Simulation summary

Task: estimate the HSE06 hybrid DFT result for HfSe2 [R-3m].
Answer: calculated monolayer band gap 1.32 eV

Q: What does HSE06 with spin–orbit coupling give for holes in HfZrTiNi₃PdAs₄ [#6]?
A: The thermopower S with 1e+18 carriers/cm³ at 900 K is -13 μV K⁻¹, the thermopower S with 1e+19 carriers/cm³ at 900 K is -12 μV K⁻¹, the thermopower S with 1e+20 carriers/cm³ at 900 K is -4 μV K⁻¹ and the thermopower S with 1e+21 carriers/cm³ at 900 K is 38 μV K⁻¹.

Q: What does r²SCAN+rVV10 give for Ba₂CdZnSb₂F₂ [#115]?
A: The calculated smallest valence-to-conduction band separation at the same k-point is 0.13 eV and the calculated SOC-corrected band gap is 0.00 eV.

Task: estimate the r²SCAN+rVV10 result for BaMoO₃ (100) on BaAgP (101̄0) (remark: this method failed a lab check: work of separation).
Answer: interfacial work of separation 0.665 J/m²

Q: What does DFT (PBEsol) give for MnFe₁₁Co₄Pd₂Ni₂ [#107]?
A: The calculated band gap is 0.00 eV.

Q: What does r²SCAN+rVV10 give for BiSb3Te6 [R-3m]?
A: The hull distance is 0.0 meV/atom, the cohesive energy of the solid is 2.76 eV per atom, the ρ is 6.66 g/cc and the spin-orbit-corrected formation energy per atom is -0.142 eV per atom.

Task: estimate the r²SCAN with spin–orbit coupling result for Ag₂SnSiTe₄ [#42] (remark: The undoped crystal's own electrons and holes change the coefficient by 10 μV/K or more up to 10¹⁸ per cm³ at 600 K and up to 10¹⁹ at 900 K, and the second set's often at heavier doping and lower temperature too. Those values, of which some even have their sign reversed, hang on the gap, and on giving electrons and holes the same relaxation time. r2SCAN usually makes a gap too narrow. HSE06 gives these bands a gap of 0.70 eV).
Answer: σ/τ at zero doping and T = 300 K 0.00040 ×10¹⁸ per Ω m s, σ/τ at zero doping and T = 600 K 0.075 ×10¹⁸ per Ω m s and σ/τ at zero doping and T = 900 K 0.57 ×10¹⁸ per Ω m s

Q: What does r2SCAN meta-GGA give for Rb₂NpPuO₆ [#225]?
A: The size of the spin moment per neptunium atom with spin-orbit interaction included is 1.01 μB and the size of the spin moment per plutonium atom with spin-orbit interaction included is 3.31 μB.

Q: What does r²SCAN+rVV10 give for CsCd₄P₃ [#123]?
A: The me* (DOS) is 0.53 m_0, the effective conduction band density of states (300 K) is 9.6e+18 per cm³, the energy separation to the next conduction band is 0.13 eV, the hole effective mass mh* is 0.54 m_0, the valence band DOS mass is 0.62 m_0 and the effective density of states in the valence band at room temperature is 1.2e+19 per cm³.

Task: estimate the r²SCAN+rVV10 result for MgAg (110) on VFeSb (110) (remark: this method failed a lab check: work of separation).
Answer: interfacial work of separation 2.31 J/m²

Q: What does HSE06 hybrid DFT give for ZnSiP2 [Pna21]?
A: The atomic volume is 19.1 Å^3/atom.

Q: What does DFT (PBEsol) give for CsRbLi2Zn2O4 [C222]?
A: The one-third of the trace of the high-frequency dielectric tensor is 3.774 and the mean long-wavelength refractive index is 1.943.

Q: What does r²SCAN+rVV10 give for amorphous Zr–Hf–O (28.3 at.% Zr, 5 at.% Hf and 66.7 at.% O) (remark: a learned potential made the glass)?
A: The electronic dielectric constant is 4.64 and the static dielectric constant is 21.8.

Q: What does PET-OMat-S (machine-learned potential) give for Sc₂GaN₃ [#139] (pressure: 9 GPa)?
A: The atomic volume is 10.6 Å^3/atom.

Q: What does r2SCAN meta-GGA give for Sc2ZrRu3Ge3 [Amm2]?
A: The Vzz(Sc) is -1.08 ×10²¹ V/m², the quadrupole asymmetry parameter for scandium is 0.48, the magnitude of the Sc quadrupole coupling constant is 5.77 MHz, the Sc NQR frequency ν_NQR (highest line) is 1.21 MHz, the Vzz(Zr) is -2.30 ×10²¹ V/m² and the quadrupole asymmetry parameter for zirconium is 0.33.

Q: What does r²SCAN+rVV10 give for Sc₂SbP [#194]?
A: The ρ is 4.62 g/cc, the energy relative to the most stable decomposition products is 23 meV/atom, the cohesive energy of the solid is 5.09 eV per atom and the electronic density of states at the Fermi level N(EF) is 0.24 per eV per atom.